Calculated properties

Compound	Space group	Theory	Total spin moment per formula unit [μB]
HfNbSi2SbSe	#129	r²SCAN	0.00